Calculated properties

With PBE, we obtain for Mn3Co6Ga2Ge (P-3m1) a cell volume of 140.3 Å³, a number of atoms in the cell of 12 and a volume per atom of 11.69 Å³.
Calculations on Co$_6$Al$_5$Ge (Cmmm) with r²SCAN yield a cell volume V of 274.6 Å³, a number of formula units Z of 2 and a volume per atom of 11.44 Å³.
With CHGNet 0.3.0 (machine-learned potential), we obtain for Pb$_2$ZrTiO$_6$ (P4mm) a unit cell volume of 143.5 Å³ and a number of atoms in the cell of 10.
With vdW-DF2, we obtain for Ba$_2$CoAgC (P4/mmm) a conventional cell volume of 135.5 Å³ and a number of formula units Z of 1.
With r²SCAN, we obtain for AgAu$_2$In$_2$ (P4/mbm) a cell volume V (Z = 2) of 206.6 Å³ and a volume per atom of 20.66 Å³.
Calculations on Rb$_2$BiCu$_3$F$_{12}$ (C2/m) with r2SCAN+U yield a unit cell volume (Z = 2) of 541.8 Å³.
With SCAN, we obtain for rutile-type IrO$_2$ a unit cell volume (Z = 2) of 63.54 Å³.
With r²SCAN, we obtain for CsNaThF$_6$ (P$\bar{3}$) a cell volume of 305.1 Å³, a number of atoms in the cell of 18 and a volume per atom of 16.95 Å³.
With PBEsol, we obtain for Heusler YAu$_2$In a unit-cell volume (Z = 4) of 326.5 Å³.
Calculations on Sc$_4$Zn$_2$Ga$_5$ (P2/m) with r²SCAN yield a unit cell volume of 197.1 Å³ and a number of atoms in the cell of 11.
Calculations on Ba7SrAl16O32 (P1) with r²SCAN yield a unit cell volume of 824.3 Å³, a number of formula units Z of 1 and a volume per atom of 14.72 Å³.
Calculations on Cs$_2$NiFeO$_4$ (P222$_1$) with r2SCAN+U yield a volume of the unit cell of 289.4 Å³ and a number of atoms in the cell of 16.